{"compound": "SmOs2Si2", "space_group": "No. 139", "method": "r2SCAN meta-GGA", "bulk modulus [GPa]": 166}
{"compound": "TiWGeSi3", "space_group": "No. 5", "method": "GGA-PBEsol", "lowest optical phonon at the zone centre (negative if imaginary) [cm⁻¹]": 144.9, "electron-phonon coupling constant λ": 0.366, "electrons' mean free path at 300 K [nm]": 7.151}
{"compound": "lithium cuprate", "space_group": "No. 71", "system": "temperature: 300", "method": "Boltzmann equation in PET-OMat, on a structure that the potential relaxed and DFT didn't", "share of the lattice thermal conductivity that is tunnelling between modes at 300 K by the Boltzmann equation in a learned potential [%]": 2.00, "share of the heat-carrying phonons' scattering that is by four-phonon collisions at 300 K by the Boltzmann equation in a learned potential [%]": 6.0, "free path beyond which half of the heat is carried at 300 K by the Boltzmann equation in a learned potential [nm]": 23.2, "lattice thermal conductivity along a at 300 K by the Boltzmann equation in a learned potential [W/(m K)]": 11.82, "lattice thermal conductivity along b at 300 K by the Boltzmann equation in a learned potential [W/(m K)]": 22.64, "lattice thermal conductivity along c at 300 K by the Boltzmann equation in a learned potential [W/(m K)]": 13.64}
{"compound": "Ba2CN2BrI", "space_group": "No. 8", "method": "HSE06+BSE", "binding energy of the lowest direct exciton [eV]": 1.177, "energy of the lowest bright exciton [eV]": 4.420, "refractive index at 589 nm with excitons": 2.033}
{"compound": "NbVIrPt", "space_group": "No. 47", "method": "r2SCAN meta-GGA", "magnetic moment [μB per atom]": 0.00}
{"compound": "Ba2LaAg5S6", "space_group": "C2/m", "system": "K on Ba's site, in the growth that favours it most", "method": "r²SCAN with HSE06 band edges", "formation energy with Fermi level in mid gap [eV]": -0.29}
{"compound": "InAlTe2", "space_group": "R3m", "system": "(10-17) surface", "method": "r²SCAN+rVV10", "remark": "may be polar", "surface energy [J/m²]": 0.44}
{"compound": "La6OsO12", "space_group": "No. 148", "method": "r2SCAN meta-GGA", "electron density of states mass [m_e]": 7.4, "effective density of conduction states at 300 K [per cm³]": 5.1e+20, "distance to the next conduction band of its spin [eV]": 3.19, "distance to the conduction bottom of the other spin [eV]": 0.59, "hole mass [m_e]": 8.9, "hole density of states mass [m_e]": 5.6}